Computed values

C$_{4}$H$_{4}$N$_{4}$O$_{2}$ in Pccn, No. 56 | r²SCAN+rVV10 | distance to the next valence band 0.00 eV
Al$_{3}$Fe$_{2}$La in P6/mmm, No. 191 | r²SCAN | plasma frequency 3.81 eV | rms Fermi velocity 4.13 ×10⁵ m/s | resistivity times mean free path 16.8 ×10⁻¹⁶ Ω m² | lowest plasma frequency 3.77 eV | highest plasma frequency 3.84 eV | resistivity times mean free path along best axis 15.2 ×10⁻¹⁶ Ω m²
Ca2ZnIn8 in P4/mmm | r²SCAN | reflectance (450 nm) 77 % | reflectance (550 nm) 77 % | reflectance (633 nm) 81 % | reflectance (650 nm) 82 %
NaDySe2 in R-3m, Dy vacancy | r²SCAN+rVV10 with HSE06 band edges (remark: further charges may be stable; 4f levels left out) | transition level above valence band (-2/-3) 1.20 eV | transition level below conduction band (-2/-3) 1.42 eV